When CaCu4In [F-43m] is calculated with r²SCAN, the bulk modulus is 98 GPa.
We ran r²SCAN on Y2WN4 [Pnma] and found that its bulk modulus is 135 GPa.
When FeAu7 [Fm-3m] is calculated with BEEF-vdW (remark: not the ground state), the bulk modulus is 115 GPa.
We ran r²SCAN on umangite (Cu3Se2) and found that its bulk modulus is 83 GPa.
When CaPd2Ag4 [I4/mmm] is calculated with r²SCAN, the bulk modulus is 100 GPa.
We ran r2SCAN+rVV10 on SiS2 [Fdd2] and found that its bulk modulus is 25 GPa.
We ran r²SCAN on Sc2MnAgC [P4/mmm] (remark: not the ground state; doubtful) and found that its bulk modulus is 108 GPa.
When Ba2YIrO6 [Fm-3m] is calculated with r²SCAN, the bulk modulus is 153 GPa.